{"formula": "La2Mo3O12", "sg": "C2/c, monoclinic", "xc": "DFT (r2SCAN)", "optical permittivity ε_opt": 3.83, "lattice contribution to the static dielectric constant": 8.18, "refractive index n": 1.96, "n_max − n_min": 0.015, "sub-gap reflectivity R": 0.105, "electronic contribution to the polarizability [Å³ per formula unit]": 29.9}
{"formula": "ZrTi2Co", "sg": "Pnma, orthorhombic", "xc": "DFT (r2SCAN)", "maximum ρλ over the transport axes [×10⁻¹⁶ Ω m²]": 29.9}
{"formula": "Co4GaAl3", "sg": "Pmmm", "xc": "DFT (r2SCAN)", "bulk modulus B_0 [GPa]": 175}
{"formula": "AcHF4", "sg": "Cmcm, orthorhombic", "xc": "hybrid DFT (HSE06)", "calculated minimum direct band gap [eV]": 9.27, "bandgap calculated with spin–orbit coupling (SOC) [eV]": 9.08, "calculated smallest same-k valence-to-conduction gap with SOC [eV]": 9.08}